Computed values

## NiSb$_{2}$(010)/Th$_{3}$N$_{4}$(01-15) stack
r2SCAN+rVV10 results
remark: this method failed a lab check: work of separation
interface separation energy: 1.07 J m⁻²

## TiCoZn$_{2}$ (P2$_{1}$/m, No. 11)
DFT (r2SCAN) results
net spin moment: 0.00 μB/atom